First-principles data

At the DFT-r2SCAN level, Ga5Ni2Y (Immm) shows an interband ε2 (0.5 eV) of 30, an interband ε2 (0.75 eV) of 34, an interband ε2 (1 eV) of 31, an interband ε2 (1.25 eV) of 23, an interband ε2 (1.5 eV) of 22 and an interband ε2 (2 eV) of 26.

At the r²SCAN+U level, Cs2F12PuZn3 (C2/m) shows an other spins edge below the valence band top of 0.00 eV and an other spins edge above the conduction band bottom of 0.98 eV.

At the DFT-PBEsol level, NiO6Sr2W (I4/m) ([001] axis strained uniaxially by -2%) (remark: doubtful) shows a mean electron mass of 0.72 electron masses.

At the DFT-r2SCAN level, Al3Cu2Hf2IrZr (Amm2) shows a states at the Fermi level per eV per atom of its element (Hf 5d) of 1.07, a states at the Fermi level per eV per atom of its element (Zr 4d) of 1.08, a states at the Fermi level per eV per atom of its element (Ir 5d) of 0.42, a states at the Fermi level per eV per atom of its element (Cu 3d) of 0.19 and a states at the Fermi level per eV per atom of its element (Al 3p) of 0.42.

At the DFT-HSE06 level, beta-CuNa2O7P2(100) surface (outermost layer Na, subsurface O, from the bulk band edges) shows a surface ionization energy of 6.68 eV.

At the r²SCAN with HSE06 band edges level, the Sb_{Te} defect in BaO9TeW2 (P21) (in the growth regime where the defect forms most readily) (remark: further charges may be stable) shows a formation energy with Fermi level at valence band top (charge +1) of -0.21 eV and a formation energy with Fermi level at valence band top (charge -1) of 3.23 eV.

At the DFT-r2SCAN level, BaIn3Sn2 (C2/m) shows a resistivity times mean free path along worst axis of 51.4 ×10⁻¹⁶ Ω m².

At the DFT-r2SCAN level, Al2Th (Fd-3m) shows an absorption of a small sphere in water (400 to 700 nm) of 10 μm²/μm³ and an absorption of a small sphere in water (700 to 1350 nm) of 3.0 μm²/μm³.

At the r²SCAN with HSE06 band edges level, Eu on La's site in LaSbO4 (P21/c) (in the growth that favours it most) shows a formation energy with Fermi level in mid gap of 0.28 eV.

At the DFT-r2SCAN level, AgNO3 (R3m) (remark: has imaginary modes) shows a most imaginary phonon frequency of -153 cm-1, a highest phonon frequency of 1430 cm-1 and a highest longitudinal phonon frequency at gamma of 1430 cm-1.

At the DFT-r2SCAN level, Ag2S3 (Fdd2) shows a refractive indices for light polarised (along a) of 2.978, a refractive indices for light polarised (along b) of 2.584 and a refractive indices for light polarised (along c) of 2.398.

At the MEAM (force field) level, Fe2Mn2Ni3 (R3m) (external pressure of 10 GPa) shows a volume of 11.0 Å³ per atom.

At the DFT-r2SCAN level, AgAlCr4Se8 (F-43m) (T = 300 K) shows a frequency below which heat is carried (50%) of 29 cm-1 and a frequency below which heat is carried (90%) of 92 cm-1.

At the DFT-r2SCAN level, Sr3Zn5 (C2/m) shows a nearest neighbours (Zn–Zn) of 2.49 Å and a nearest neighbours (Sr–Zn) of 3.20 Å.

At the r²SCAN + spin-orbit coupling level, CaCuS3Y (Cmcm) shows a undoped Seebeck coefficient (900 K) of -378 μV/K.

According to optPBE-vdW, a 2D form of ClSV (C2/m) (N = 2 layers) has a surface electron affinity of 5.21 eV.

At the DFT-r2SCAN level, Pb5Se5TeZn (P3) shows an energy of formation of -0.51 eV per atom.

According to DFT-PBEsol, GaO4Rb2Sc (P2/m) has a lowest optical phonon at the zone centre (negative if imaginary) of 76.79 cm⁻¹, a mean electronic relative permittivity of 4.147 and a long-wavelength refractive index (mean over directions) of 2.037.

At the DFT-r2SCAN level, Cu2S2Se2SiZn(110) surface (C2) (outermost layer half a layer of Se, subsurface Zn, from the bulk band edges) shows a surface electron affinity of 3.94 eV.

According to DFT-r2SCAN, GdNaO2 (I41/amd) (T = 600 K) has a frequency below which heat is carried (50%) of 48 cm-1 and a frequency below which heat is carried (90%) of 253 cm-1.

According to DFT-r2SCAN, Li3SSe3V (R3m) (remark: doubtful) has a hole mass (harmonic mean over directions) of 1.597 m_e.

At the DFT-r2SCAN level, AlTa14 (P42/mnm) shows a states at the Fermi level of 0.70 per eV per atom.

At the DFT-r2SCAN level, AuBe2 (P63/mmc) shows a root-mean-square Fermi velocity of 4.84 10⁵ m/s, a plasma frequency along a of 3.42 eV, a plasma frequency along b of 3.42 eV and a plasma frequency along c of 3.71 eV.

According to DFT-PBEsol, Ba2O3Zn (C2/c) has a bulk modulus of 83 GPa.

According to DFT-r2SCAN, InTiZr6 (P4/mmm) has a log moment slope with log volume of 5.17 and a hydrostatic bulk modulus of 96.0 GPa.

According to r²SCAN with HSE06's shift, amorphous Te56Se27Si17 (remark: a learned potential made the glass; this method failed a lab check: Tauc gap, between like materials) has a theoretical Tauc gap of 0.885 eV.

At the DFT-r2SCAN level, antifluorite GeMg2 (Fm-3m) shows a density of 3.14 g/cm³, an energy above competing phases of -103 meV/atom and a cohesive energy of 2.79 eV/atom. In experiments on it, the density is 3.09 g/cm³ (cubic).

According to r²SCAN+rVV10, CaFS2Sn (P4/nmm) (T = 300 K) has a median speed (heat carriers along the best direction) of 2.3 km/s and a median lifetime (heat carriers along the best direction) of 3.5 ps.

At the DFT-r2SCAN level, 6R-CaSi2 (R-3m) shows an absorption of a small sphere in water (400 to 700 nm) of 8.5 μm²/μm³ and an absorption of a small sphere in water (700 to 1350 nm) of 2.0 μm²/μm³.

At the DFT-r2SCAN level, B7ReTb3 (Cmcm) shows a field gradient Vzz (Re) of -8.44 ×10²¹ V/m², a field gradient's asymmetry (Re) of 0.27, a quadrupole coupling size (Re) of 396 MHz and a highest NQR line (Re) of 117 MHz.

At the DFT-r2SCAN level, Co3(C4O4)2(OH)2 (C2/m) shows a net moment of 0.39 μB per atom.

At the r²SCAN+rVV10 level, As3LaS6 (P21/m) shows a field gradient Vzz (La) of -5.59 ×10²¹ V/m², a field gradient's asymmetry (La) of 0.99, a quadrupole coupling size (La) of 27.8 MHz and a highest NQR line (La) of 5.33 MHz.